TiNbCuAu in P4mm
functional: r2SCAN
unscreened Drude plasma energy: 3.23 eV
smallest principal Drude plasma energy ħω_p: 2.00 eV
lowest plasmon energy ħω_pl: 14.60 eV
fraction of incident sunlight absorbed by an opaque specimen: 43 %
fraction of daylight transmitted by a 10-nm-thick film: 14 %
width of the hyperbolic frequency range: 0.00 eV

orthorhombic BaTe2O6 in Cmcm, evaluated at temperature T = 600 K
functional: r2SCAN
phonon thermal conductivity along the a axis: 1.6 W/(m·K)
LTC along the b-axis: 0.49 W/(m·K)
lattice thermal conductivity κ_l in the c direction: 1.5 W/(m·K)

tetragonal Ag2InAlSe4 (silver indium aluminum selenide) in I-4, (110) surface, outermost layer Se, subsurface AgIn, from the bulk band edges
functional: HSE06
surface electron affinity: 4.6 eV

tetragonal SrCu2O2 (strontium copper oxide) in I41/amd, [001] axis strained uniaxially by +1%
functional: PBEsol
elastic strain energy: 0.613 meV/atom
axial stress under uniaxial loading (tensile positive): 1.368 GPa

Mg4RhIn3 in P4/mmm
functional: r2SCAN
E_f: -0.2 eV atom⁻¹

orthorhombic Sr3Al3Si2 (strontium aluminum silicide) in Cmcm
functional: r2SCAN
unscreened Drude plasma energy: 2.35 eV
smallest principal Drude plasma energy ħω_p: 1.18 eV
lowest plasmon energy ħω_pl: 12.15 eV
fraction of incident sunlight absorbed by an opaque specimen: 54 %
fraction of daylight transmitted by a 10-nm-thick film: 31 %
width of the hyperbolic frequency range: 0.26 eV

monoclinic zirconium(IV) oxide, F_i-Mg_Zr pair
functional: HSE06
remark: Mg_Zr–F_i can rearrange into a lower defect; shallow levels aren't counted
lowest stable charge state: -3 e

α-Pt2Si(101)/fcc Cu(100) interface, fit 4
functional: r²SCAN+rVV10
ideal work of separation: 2.90 J m-2
shortest film–substrate distance: 2.41 Å
contact potential across the interface: 0.319 eV

tetragonal KAlTe2 (potassium aluminum telluride) in P42/m
functional: GW (G0W0 from r²SCAN)
theoretical minimum direct band gap: 4.186 eV

InGaSe2I2 in Cm, -0.75% biaxial strain in the (010) plane
functional: rVV10
lowest ω_opt(Γ) (< 0 if imaginary): 29.85 cm-1

monoclinic Rb4RuO4 (rubidium ruthenium oxide) in C2/m
functional: r2SCAN
lowest ω_opt(Γ) (< 0 if imaginary): 74.19 cm-1

tetragonal Ti-Pd-Zn compound TiPd2Zn3 in P4mm
functional: r2SCAN
electric field gradient (EFG) V_zz at titanium nuclei: 0.62 ×10²¹ V/m²
titanium electric field gradient (EFG) asymmetry parameter: 0.00
magnitude of the Ti quadrupole coupling constant: 3.70 MHz
max. NQR freq. (Ti): 0.794 MHz

monoclinic Au-Zn-Al compound Au8Zn2Al in C2/m
functional: r2SCAN
density of states at the Fermi level: 0.27 per eV per atom

Ti2AlC MAX phase in P63/mmc, Cd substituting for Ti, 1 in 16
functional: r2SCAN
mean density of states in a window of roughly ±0.4 eV centred on E_F: 0.433 states/eV per atom

Pbam Y4C5(110) on C2/c SrGeO3(10-1)
functional: r²SCAN+rVV10
remark: this method failed a lab check: work of separation
ideal work of separation: 1.27 J m-2

trigonal CaZn2P2 (calcium zinc phosphide) in P-3m1
functional: r2SCAN
rms displacement of Ca along c at 298 K: 0.092 Å
rms displacement of Ca perpendicular to c at 298 K: 0.089 Å
rms displacement of Zn along c at 298 K: 0.102 Å
rms displacement of Zn perpendicular to c at 298 K: 0.093 Å
rms displacement of P along c at 298 K: 0.084 Å
rms displacement of P perpendicular to c at 298 K: 0.078 Å

tetragonal Mn8Ge (manganese germanide) in I4/mmm, (110) surface
functional: r2SCAN
surface energy: 1.6 J m-2

Y3MnAlS7 in P63
functional: r2SCAN
E(VB) − E(VB−1) in the spin channel of the valence-band maximum: 0.00 eV

orthorhombic V-Cr-Ru compound V4CrRu3 in Pmmm
functional: r2SCAN
magnetic moment at the Cr site: -1.43 μB

Rb2Cr2Se2S in C2/m
functional: r²SCAN+rVV10
volumetric mass density: 4.17 g/cm^3
cohesive energy: 3.46 eV atom⁻¹

β-beryllium monoxide, (100) in-plane biaxial strain of -1.2%
functional: RS-DDH
theoretical energy gap: 10.7 eV
expt.: unstrained BeO (P63mc): band gap = 10.6 eV

amorphous Si0.85Y0.09Al0.06O1.023N0.601
functional: r²SCAN+rVV10
remark: a learned potential made the glass; this method failed its lab check; its conductivities tend to be low
κ_AF at 100 K: 0.421 W/(m·K)
κ_AF at 150 K: 0.633 W/(m·K)
κ_AF at 200 K: 0.790 W/(m·K)
κ_AF at 250 K: 0.908 W/(m·K)
κ_AF at 400 K: 1.12 W/(m·K)
κ_AF at 500 K: 1.20 W/(m·K)

BiInAl2S6 in C2/c
functional: r²SCAN + SOC
intrinsic Seebeck coefficient at 900 K: -198 uV/K

Nd3Zn11 in Immm
functional: r2SCAN
elastic tensor component C11: 155 GPa
elastic tensor component C12: 59.8 GPa
elastic tensor component C13: 27.3 GPa
elastic tensor component C22: 109 GPa
elastic tensor component C23: 63.4 GPa
elastic tensor component C33: 136 GPa

AcScPuO6 in P-31c
functional: r2SCAN
hole eff. mass (ab plane): 11 m_0
hole effective mass along the c axis: 11 m_0

In3GaO6 in Ia-3, Ga 2p3/2 core level
functional: HSE06
core-level binding energy referenced to the VBM: 1111.93 eV

tetragonal La2FeN2 (lanthanum iron nitride) in I4/mmm
functional: r2SCAN
density of states at the Fermi level: 0.22 per eV per atom

tetragonal La2Ni4Sb3P in P-4m2
functional: HSE06
theoretical energy gap: 0.0 eV

monoclinic Cu2HgGeS2Te2 in C2
functional: optPBE-vdW
average volume per atom: 25 Å3/atom

monoclinic IrSbP in P21/c
functional: r2SCAN
elastic tensor component C44: 100 GPa
elastic tensor component C55: 93.5 GPa
elastic tensor component C66: 122 GPa
elastic tensor component C15: 17.5 GPa
elastic tensor component C25: -21.8 GPa
elastic tensor component C35: -22.1 GPa

hexagonal Hf4C2SbP in P-6m2
functional: r2SCAN
electric field gradient (EFG) V_zz at phosphorus nuclei: -0.12 ×10²¹ V/m²
phosphorus electric field gradient (EFG) asymmetry parameter: 0.00

orthorhombic SrCuScS3 (strontium copper scandium sulfide) in Cmcm, point defect Cu_Sr
functional: r²SCAN with HSE06 band edges
(0/1-) charge transition level above the VBM: 0.03 eV
(0/1-) charge transition level below the CBM: 1.86 eV